Computed values

HfNiCuIn (space group F-43m)
functional: WC
unit-cell volume: 245.2 Å³
number of atoms in the cell: 16

Sr3BN3 (space group P4/mmm)
functional: r2SCAN0
unit cell volume: 121.9 Å³
number of formula units Z: 1
volume per atom: 17.41 Å³

YAlO3 (space group R-3c)
functional: PBEsol
unit cell volume (hexagonal axes, 30 atoms): 301.4 Å³

RbCdTlCl6 (space group P312)
functional: PBEsol
volume of the conventional unit cell (9 atoms): 285.8 Å³